r²SCAN run on rhombohedral Ba8W3Re2O24 (space group R-3m) finished: zz component of the Re electric-field-gradient tensor in its principal axis system = 7.32 ×10²¹ V/m², asymmetry parameter η of the Re EFG tensor = 0.00, size of the Re NMR quadrupolar coupling CQ = 343 MHz, highest NQR transition frequency for Re = 103 MHz